Crystal  Symmetry  Functional  Total magnetic moment per atom [μ_B/atom]
Ge1 Ni1 Pt1 Rh1  Fmmm  r²SCAN  0.23